crystal & symmetry & functional & C$_v$(50 K) [J/(mol K)] & C$_v$(100 K) [J/(mol K)] & C$_v$(200 K) [J/(mol K)] & C$_v$(298 K) [J/(mol K)] & C$_v$(600 K) [J/(mol K)] & C$_v$(1000 K) [J/(mol K)] & experiment \\
\hline
NdFeO3 & Pnma & r2SCAN+U & 15.0 & 41.5 & 81.5 & 100.5 & 117.5 & 122.0 & - \\
AgCd$_2$AlTe$_4$ & I$\bar{4}$2m & r2SCAN+rVV10 & 98.4 & 151.2 & 183.2 & 192.0 & 197.6 & 198.4 & - \\
Ag$_6$SbAsS$_6$ & R3 & r2SCAN meta-GGA & 161 & 235 & 305 & 328 & 343 & 347 & - \\
CuMg$_2$O$_3$ & C2/m & r2SCAN meta-GGA & 7.8 & 36.6 & 89.4 & 115.8 & 139.8 & 145.8 & - \\
Rb$_3$(CO$_3$)F & R$\bar{3}$c & r2SCAN meta-GGA & 70.4 & 115.2 & 143.2 & 156.8 & 180.0 & 190.4 & - \\
Na$_3$BO$_3$ & P2$_1$/c & r2SCAN meta-GGA & 20.3 & 63.0 & 107.8 & 128.8 & 156.1 & 166.6 & - \\
PbFCl-type LaSF & - & r2SCAN meta-GGA & 15.3 & 40.5 & 62.4 & 68.7 & 73.2 & 74.4 & - \\
Hf$_2$Ni$_2$InBi & I$\bar{4}$2d & r2SCAN meta-GGA & 47.4 & 102.0 & 134.4 & 142.2 & 147.6 & 148.8 & - \\
Sc$_3$Te$_2$S$_2$ & C2/m & r2SCAN meta-GGA & 44.8 & 104.3 & 149.8 & 162.4 & 171.5 & 173.6 & - \\
Ca2Pt3O8 & C2/m & r2SCAN meta-GGA & 34 & 92 & 186 & 242 & 299 & 315 & - \\
Rb$_4$Mg$_3$H$_{10}$ & Cmce & r2SCAN meta-GGA & 82 & 133 & 196 & 252 & 350 & 393 & - \\
Mn$_3$SnO$_8$ & P6$_3$mc & r2SCAN+U & 16 & 56 & 149 & 209 & 271 & 288 & - \\
WOF$_4$ & I4 & r2SCAN+rVV10 & 29.4 & 60.6 & 95.4 & 114.6 & 137.4 & 144.6 & WOF4 (C2/m): heat capacity 133.6 J/(mol K) (298.15 K) \\
CsHoCdTe$_3$ & Cmcm & r2SCAN+rVV10 & 90.0 & 128.4 & 144.0 & 147.0 & 148.8 & 149.4 & - \\
Na$_5$Gd$_4$Si$_4$O$_{16}$F & I$\bar{4}$ & r2SCAN meta-GGA & 102 & 270 & 459 & 558 & 681 & 720 & - \\
PdSe$_6$Br$_2$ & P$\bar{1}$ & r2SCAN+rVV10 & 99.9 & 162.0 & 203.4 & 214.2 & 222.3 & 223.2 & - \\